NiTe2 (space group No. 205) | r²SCAN | mean on site force constant (Ni) 77 N/m | mean on site force constant (Te) 99 N/m